Cu2IrSc3 in P-3m1
functional: r2SCAN
energy above hull: 0.0 meV/atom
cohesive energy: 5.09 eV/atom
states at Fermi level: 0.59 per eV per atom
unenhanced Sommerfeld coefficient: 8.28 mJ/(mol K²)
density: 7.48 g/cm³
formation energy with spin-orbit coupling: -0.586 eV/atom

Ti2O3 in Pbcn
functional: PBEsol+DMFT
remark: doubtful: the cells may differ in a second way, such as a distortion that only some of them made, so their differences needn't come from the stated change
electronic heat capacity coefficient γ: 5.980 mJ/(mol K²)

In4Ni2Er5 in Pbam
functional: r2SCAN
energy above hull: 0.0 meV/atom
states at Fermi level: 0.57 per eV per atom
unenhanced Sommerfeld coefficient: 14.9 mJ/(mol K²)
density: 9.50 g/cm³

Ti4GaC2 in Cmcm
functional: r2SCAN
vibrational entropy (50 K): 4.2 J/(mol K)
vibrational entropy (100 K): 25.9 J/(mol K)
vibrational entropy (200 K): 82.6 J/(mol K)
vibrational entropy (298 K): 133.0 J/(mol K)
vibrational entropy (600 K): 240.1 J/(mol K)
vibrational entropy (1000 K): 325.5 J/(mol K)

Al3CoPt2 in P4/mmm
functional: PBEsol+DMFT
electronic heat capacity coefficient γ: 9.756 mJ/(mol K²)

Nb10Ge6P in P-31m
functional: r2SCAN
energy above hull: 0.0 meV/atom
cohesive energy: 5.98 eV/atom
states at Fermi level: 0.51 per eV per atom
unenhanced Sommerfeld coefficient: 20.2 mJ/(mol K²)
density: 8.27 g/cm³

SrHI in P4/nmm
functional: r2SCAN+rVV10
vibrational entropy (50 K): 18.6 J/(mol K)
vibrational entropy (100 K): 44.1 J/(mol K)
vibrational entropy (200 K): 76.2 J/(mol K)
vibrational entropy (298 K): 97.5 J/(mol K)
vibrational entropy (600 K): 141.0 J/(mol K)
vibrational entropy (1000 K): 177.0 J/(mol K)

La8SiSe4S3 in R-3m
functional: r2SCAN+rVV10
energy above hull: 6 meV/atom
cohesive energy: 5.86 eV/atom
states at Fermi level: 0.47 per eV per atom
unenhanced Sommerfeld coefficient: 17.8 mJ/(mol K²)
density: 5.88 g/cm³

WInO3 in P-1
functional: PET-MAD, harmonic, at constant volume, on a structure that the potential relaxed and DFT didn't
harmonic heat capacity at 298 K by a learned potential: 98.0 J/(mol K)

Ta3Se2S4 in P3m1
functional: r2SCAN+rVV10
energy above hull: 23 meV/atom
cohesive energy: 5.85 eV/atom
states at Fermi level: 0.48 per eV per atom
unenhanced Sommerfeld coefficient: 10.17 mJ/(mol K²)
density: 7.25 g/cm³
formation energy with spin-orbit coupling: -1.097 eV/atom

BiRhMg2 in P4/mmm
functional: r2SCAN
energy above hull: 94 meV/atom
cohesive energy: 3.10 eV/atom
states at Fermi level: 0.35 per eV per atom
unenhanced Sommerfeld coefficient: 3.24 mJ/(mol K²)
density: 7.32 g/cm³
formation energy with spin-orbit coupling: -0.297 eV/atom

Ba6SeS5 in C2/m
functional: r2SCAN+rVV10
isochoric heat capacity (50 K): 126 J/(mol K)
isochoric heat capacity (100 K): 224 J/(mol K)
isochoric heat capacity (200 K): 277 J/(mol K)
isochoric heat capacity (298 K): 289 J/(mol K)
isochoric heat capacity (600 K): 296 J/(mol K)
isochoric heat capacity (1000 K): 299 J/(mol K)

Hf3Zr2Sn2 in C2/m
functional: r2SCAN
energy above hull: 94 meV/atom
cohesive energy: 5.62 eV/atom
states at Fermi level: 0.72 per eV per atom
unenhanced Sommerfeld coefficient: 11.97 mJ/(mol K²)
density: 10.24 g/cm³
formation energy with spin-orbit coupling: -0.337 eV/atom

W3VS8 in P-6m2
functional: PBEsol+DMFT
electronic heat capacity coefficient γ: 11.59 mJ/(mol K²)

Ru6TiGe6 in P6/mmm, lattice fixed to that of TiCo6Ge6
functional: PBEsol+DMFT
electronic heat capacity coefficient γ: 34.27 mJ/(mol K²)

Al2VTi3N2 in P-3m1
functional: PBEsol+DMFT
electronic heat capacity coefficient γ: 11.376 mJ/(mol K²)